Computed values

formula	symmetry	system	theory	minimum direct gap from r²SCAN-based G₀W₀ [eV]	smallest vertical gap minus band gap by single-shot GW on r2SCAN orbitals [eV]	measured
γ′-gallium selenide	-	start: r²SCAN	G0W0@r2SCAN	2.09	0.00	GaSe (mixed γ-ε): smallest direct gap 2.13 eV (single crystal, 1.5 K, at zone centre, mixed γ-ε stacking, exciton series fit)
CsCuTe4	P212121	start: r²SCAN	G0W0@r2SCAN	1.09	0.14	-
Tl2CuVSe4	C2	start: r²SCAN	G0W0@r2SCAN	1.58	0.40	-